DFT results

formula & space group & theory & result \\
\hline
CuAlI$_{2}$Br$_{2}$ & C2 & r2SCAN+rVV10 & V$_{zz}$ at the Br nucleus 26.2 ×10²¹ V/m²; η$_{Q}$(Br) 0.72; absolute value of the nuclear quadrupole coupling constant of bromine 196 MHz; highest ν$_{NQR}$(Br) 106 MHz \\
HgBHS & R3m & r2SCAN+rVV10 & V$_{zz}$ at the B nucleus -1.95 ×10²¹ V/m²; η$_{Q}$(B) 0.00; absolute value of the nuclear quadrupole coupling constant of boron 1.91 MHz; highest ν$_{NQR}$(B) 0.955 MHz; V$_{zz}$ at the H nucleus 1.85 ×10²¹ V/m²; η$_{Q}$(H) 0.00 \\
LaCo4Ga8 & I4/mmm & r²SCAN & V$_{zz}$ at the La nucleus 8.21 ×10²¹ V/m²; η$_{Q}$(La) 0.00; absolute value of the nuclear quadrupole coupling constant of lanthanum 40.9 MHz; highest ν$_{NQR}$(La) 8.77 MHz; V$_{zz}$ at the Co nucleus 1.45 ×10²¹ V/m²; η$_{Q}$(Co) 0.41 \\
LuAgSn & P-62m & r²SCAN & V$_{zz}$ at the Lu nucleus 7.93 ×10²¹ V/m²; η$_{Q}$(Lu) 0.99; absolute value of the nuclear quadrupole coupling constant of lutetium 669 MHz; highest ν$_{NQR}$(Lu) 128 MHz; V$_{zz}$ at the Ag nucleus -0.73 ×10²¹ V/m²; η$_{Q}$(Ag) 0.25 \\